First-principles data

| Compound | Symmetry | Functional | Result |
|---|---|---|---|
| RhRu3 | P-6m2 | r2SCAN meta-GGA | unit cell volume (Z = 1) 54.19 Å³; volume per atom 13.55 Å³ |
| TaSiC2 | R3m | LAK | unit cell volume (hexagonal axes, 12 atoms) 149.7 Å³ |
| fluorite ruthenium oxide | - | MACE-MPA-0 (machine-learned potential) | unit cell volume 116.3 Å³; number of formula units Z 4 |
| Zn3HgSeTe3 | R3m | Stillinger-Weber (force field) | unit cell volume (hexagonal axes) 673.4 Å³; number of formula units Z 3 |
| C18H20CuN6O10 | P-1 | r²SCAN+rVV10 | unit cell volume 520.3 Å³; number of formula units Z 1 |
| wurtzite BeS | P63mc | r2SCAN meta-GGA | unit cell volume 57.96 Å³; number of formula units Z 2; volume per atom 14.49 Å³ |
| PdSe2 | Pa-3 | rVV10 | unit cell volume 255.5 Å³; number of atoms in the cell 12 |
| TlCr2HfO8 | P2/c | r²SCAN+U | unit cell volume (24 atoms) 410.4 Å³ |
| Pb4S3 | R-3m | r2SCAN meta-GGA | unit cell volume (hexagonal axes, Z = 3) 575.3 Å³ |
| cubic zirconium mononitride | - | TPSS | unit cell volume 96.83 Å³; number of formula units Z 4 |
| InGa3TeSe3 | P3m1 | r²SCAN+D4 | unit cell volume 218.7 Å³; number of formula units Z 1 |
| Cd2OSe | I-42d | HSE06 hybrid DFT | unit cell volume 345.8 Å³; number of atoms in the cell 16 |
| Li5P | P6/mmm | r2SCAN meta-GGA | unit cell volume 85.44 Å³; number of atoms in the cell 6 |
| ZnGa2SnN4 | Pmm2 | GAM | unit cell volume 106.6 Å³; number of atoms in the cell 8 |
| pentacopper silicide | P-62m | GGA-PBEsol | unit cell volume (Z = 1) 68.49 Å³; volume per atom 11.42 Å³ |
| ZnSn3O4 | P4mm | rev-vdW-DF2 | unit cell volume (8 atoms) 141.5 Å³ |
| SiSb4Se7 | P-3m1 | rev-vdW-DF2 | unit cell volume 310.7 Å³; number of atoms in the cell 12; volume per atom 25.89 Å³ |
| Nb2VSn | Ama2 | r2SCAN meta-GGA | unit cell volume 284.0 Å³; number of atoms in the cell 16 |
| Pb2TeS | P4/mmm | revTPSS | unit cell volume 122.1 Å³; number of atoms in the cell 4 |
| PbMn2OF4 | Imm2 | r²SCAN+U | unit cell volume 231.0 Å³; number of atoms in the cell 16; volume per atom 14.44 Å³ |
| CoGa2 | P4/mmm | r2SCAN meta-GGA | unit cell volume (3 atoms) 43.75 Å³ |
| TlPb2NpCl8 | P2/m | r²SCAN+U | unit cell volume (12 atoms) 401.9 Å³ |
| Pd6Ag3Sn | C2/m | r2SCAN meta-GGA | unit cell volume (20 atoms) 319.8 Å³ |
| MgMn2C | P63/mmc | r2SCAN meta-GGA | unit cell volume 102.6 Å³; number of atoms in the cell 8 |